Task: estimate the PBE0 result for Li2PbHfF8 (I-4, No. 82).
Answer: total spin moment 0.00 μB/formula unit

Task: estimate the DFT-r2SCAN result for Li7Rh5Ir2B4 (Amm2).
Answer: total spin moment 0.00 μB/formula unit

Q: What does DFT-r2SCAN give for GdLuO3 (Pnma, No. 62)?
A: The total spin moment is 0.00 μB/formula unit.

Q: What does DFT-r2SCAN give for U2Ru3P (R-3m, No. 166)?
A: The total spin moment is 2.13 μB/formula unit.

Task: estimate the DFT-PBE result for Na6Li3As (Pmmn, No. 59).
Answer: total spin moment 0.00 μB/formula unit

Q: What does DFT-r2SCAN give for Fe7Rh2Ga (P4/mmm, No. 123)?
A: The total spin moment is 20.26 μB/formula unit.

Task: estimate the DFT-r2SCAN result for ThIrTe (Imm2, No. 44).
Answer: total spin moment 0.00 μB/formula unit

Q: What does DFT-r2SCAN give for ThIrCu (Pnma)?
A: The total spin moment is 0.00 μB/formula unit.

Q: What does DFT-r2SCAN give for BaTh4(AsO4)6 (C2, No. 5)?
A: The total spin moment is 0.00 μB/formula unit.

Q: What does DFT (LDA) give for ZnMn2SnO6 (R3, No. 146)?
A: The total spin moment is 7.94 μB/formula unit.

Task: estimate the DFT-r2SCAN result for Sr3In (Immm, No. 71).
Answer: total spin moment 1.30 μB/formula unit

Task: estimate the r²SCAN+U result for cobalt trifluoride (C2/m, No. 12).
Answer: total spin moment 0.00 μB/formula unit

Task: estimate the DFT-r2SCAN result for Cu2BeBr4 (I-42m).
Answer: total spin moment 0.00 μB/formula unit

Q: What does PBE+U give for MnPbSnO5 (C2/m, No. 12) (remark: another spin order may be lower)?
A: The total spin moment is 3.00 μB/formula unit.

Q: What does DFT-r2SCAN give for alpha-lead orthovanadate (C2, No. 5)?
A: The total spin moment is 0.00 μB/formula unit.

Q: What does DFT-PBEsol give for Nd2CoO4 (I4/mmm, No. 139) (remark: doubtful; other calculations of this phase find no net moment)?
A: The total spin moment is 7.23 μB/formula unit.

Task: estimate the DFT-r2SCAN result for Sr3Ga2O6 (P21/c, No. 14).
Answer: total spin moment 0.00 μB/formula unit

Task: estimate the DFT-r2SCAN result for Cr2WCo5 (Cmmm, No. 65) (remark: doubtful; another spin order may be lower).
Answer: total spin moment 3.18 μB/formula unit

Task: estimate the DFT-r2SCAN result for Zr2TiPd (Cmcm, No. 63).
Answer: total spin moment 0.00 μB/formula unit

Task: estimate the DFT-PBE result for L12 FeNi3 (Pm-3m).
Answer: total spin moment 4.79 μB/formula unit

Task: estimate the r²SCAN+D4 result for CNI (R3m).
Answer: total spin moment 0.00 μB/formula unit

Q: What does r²SCAN+U give for Na2Ti7V2TcO22 (R-3) (remark: the magnetic order is undecided)?
A: The total spin moment is 0.00 μB/formula unit.

Task: estimate the DFT-HSE06 result for KIn(CO3)2 (R-3, No. 148).
Answer: total spin moment 0.00 μB/formula unit

Q: What does r²SCAN+rVV10 give for BiTaSe2 (P-6m2, No. 187)?
A: The total spin moment is 0.00 μB/formula unit.